DFT results

BaPbF2Br2 (P4mm); PBEsol; electron effective mass: 0.39 m_e
NiMnO₂F₂ (P2/c), temp. 600 K; r2SCAN+U; lattice thermal conductivity within one 100 nm grain (a): 4.7 W/(m K); lattice thermal conductivity within one 100 nm grain (b): 5.1 W/(m K); lattice thermal conductivity within one 100 nm grain (c): 7.0 W/(m K)
Mn-Ni-Al compound Mn₂Ni₃Al (P-3m1); r²SCAN; electrons per atom (filled shells, Mn 3d): 5.6; band centre from the Fermi level (filled shells, Mn 3d): -3.07 eV; electrons per atom (filled shells, Ni 3d): 8.8; band centre from the Fermi level (filled shells, Ni 3d): -2.71 eV; electrons per atom (filled shells, Al 3p): 2.8; band centre from the Fermi level (filled shells, Al 3p): -4.05 eV
siliceous ferrierite (SiO2) (Immm); r²SCAN; energy above hull: 19 meV/atom; cohesive energy: 6.45 eV/atom; density: 1.77 g/cm³ [observed: SiO2 (cristobalite): cohesive energy 1845 kJ/mol, or 6.3739 eV per atom; SiO2 (hexagonal): density 2650 kg/m³ (298 K)]